DFT results

CoCr2SnO6 (No. 146) by GGA-PBEsol -> volume of the unit cell (hexagonal axes) 307.4 Å³, number of atoms in the cell 30
Fe9Al2Ge (P-3m1) by HSE -> volume of the unit cell (12 atoms) 153.8 Å³
MnNiCl2I2 (No. 8) by LDA -> volume of the unit cell 286.1 Å³, number of atoms in the cell 12, volume per atom 23.84 Å³
tantalum ditelluride (No. 166) by r²SCAN+D3 -> volume of the unit cell (hexagonal axes) 735.2 Å³, number of atoms in the cell 27, volume per atom 27.23 Å³
Y2Ni4GeP3 (P4mm) by r²SCAN -> volume of the unit cell 143.9 Å³, number of formula units Z 1, volume per atom 14.39 Å³
ScZrAs2 (No. 141) by r²SCAN -> volume of the unit cell (16 atoms) 325.1 Å³
MgRh2Zn (No. 225) by r²SCAN -> volume of the unit cell 222.9 Å³, number of atoms in the cell 16, volume per atom 13.93 Å³
La2N (R-3m) by r²SCAN -> volume of the unit cell (hexagonal axes, Z = 3) 239.5 Å³, volume per atom 26.61 Å³
W3NiP4 (Pm) by r²SCAN -> volume of the unit cell (Z = 1) 112.6 Å³
Sr6SiGeN6 (No. 146) by MACE-MPA-0 (machine-learned potential) -> volume of the unit cell (hexagonal axes, 42 atoms) 786.1 Å³
LiZr2Ge2PS (No. 129) by r²SCAN -> volume of the unit cell (14 atoms) 237.6 Å³, volume per atom 16.97 Å³
HfRh2 (No. 62) by r²SCAN -> volume of the unit cell 189.7 Å³, number of atoms in the cell 12